First-principles data

BeHgMg2S4 (space group R3m) was studied in LDA, where its volume of the conventional unit cell (hexagonal axes, 24 atoms) equals 491.7 Å³ and its volume per atom equals 20.49 Å³.
monoclinic zinc tin oxide ZnSnO$_{3}$ (space group C2/m) was studied in PBEsol, where its volume of the conventional unit cell (20 atoms) equals 244.3 Å³ and its volume per atom equals 12.22 Å³.
tetragonal strontium titanium tin oxide Sr$_{2}$TiSnO$_{6}$ (space group P4/mmm) was studied in PBE, where its volume of the conventional unit cell (Z = 1) equals 130.7 Å³ and its volume per atom equals 13.07 Å³.
orthorhombic vanadium gold carbide V$_{5}$AuC$_{2}$ (space group Immm) was studied in PET-MAD-S 1.6 (machine-learned potential), where its volume of the conventional unit cell equals 186.2 Å³ and its number of formula units Z equals 2.
tetragonal La$_{3}$O$_{4}$At (space group P4/mmm) was studied in r2SCAN, where its volume of the conventional unit cell (Z = 1) equals 171.6 Å³ and its volume per atom equals 21.45 Å³.
tetragonal K$_{2}$HgSiSe$_{4}$ (space group I-4) was studied in PBE, where its volume of the conventional unit cell equals 501.3 Å³ and its number of formula units Z equals 2.
Within r2SCAN+rVV10, RbAgYBr5 (space group C2/c) is found to have a volume of the conventional unit cell (32 atoms) of 1097 Å³ and a volume per atom of 34.28 Å³.
monoclinic InAl$_{3}$N$_{2}$As$_{2}$ (space group Cm) was studied in r2SCAN, where its volume of the conventional unit cell (16 atoms) equals 269.0 Å³.